First-principles data

r²SCAN+D4 gives ZrNI (R-3m) a unit-cell volume (hexagonal axes) of 383.6 Å³, a number of formula units Z of 6 and a volume per atom of 21.31 Å³. HSE06 hybrid DFT gives ordered AlP0.5Sb0.5 (#122) a unit cell volume of 391.2 Å³, a number of atoms in the cell of 16 and a volume per atom of 24.45 Å³. DFT (PBEsol) predicts that Nb2ZrSnO8 (#121) has a unit cell volume of 258.8 Å³ and a number of formula units Z of 2. r2SCAN meta-GGA gives LuHfTaO6 (#33) a unit cell volume of 438.8 Å³, a number of atoms in the cell of 36 and a volume per atom of 12.19 Å³. DFT (PBEsol) predicts that TiW2CN2 (#187) has a cell volume V (6 atoms) of 59.70 Å³. r²SCAN+rVV10 predicts that CsCaICl2 (#63) has a cell volume V (20 atoms) of 690.4 Å³ and a volume per atom of 34.52 Å³. r2SCAN meta-GGA gives CoRuIr2 (I4/mmm) a cell volume V of 106.4 Å³ and a number of formula units Z of 2. r²SCAN+D3(BJ) gives C7H5FO2 (#4) a conventional cell volume of 287.1 Å³, a number of atoms in the cell of 30 and a volume per atom of 9.571 Å³. optPBE-vdW gives 4H-ZnS a unit-cell volume of 163.6 Å³ and a number of formula units Z of 4. MACE-MPA-0 (machine-learned potential) gives SrPbSi (Pnma) a cell volume V of 344.5 Å³, a number of formula units Z of 4 and a volume per atom of 28.71 Å³. r2SCAN meta-GGA gives LiInTe2O8 (#15) a unit cell volume (Z = 4) of 555.8 Å³. r2SCAN meta-GGA gives Zr4N5 (Cmcm) a conventional cell volume of 454.7 Å³, a number of atoms in the cell of 36 and a volume per atom of 12.63 Å³. DFT (PBEsol) predicts that D022 TaAl3 has a unit cell volume of 124.8 Å³ and a number of atoms in the cell of 8. PET-OMat-S (machine-learned potential) gives CsCl-type AuLi a unit cell volume (Z = 1) of 30.50 Å³. PET-OMat-S (machine-learned potential) gives HgZnSeTe (R3m) a unit-cell volume (hexagonal axes) of 361.1 Å³ and a number of formula units Z of 3. r²SCAN+rVV10 gives zinc-blende ZnSe (F-43m) a unit-cell volume of 179.4 Å³, a number of atoms in the cell of 8 and a volume per atom of 22.43 Å³.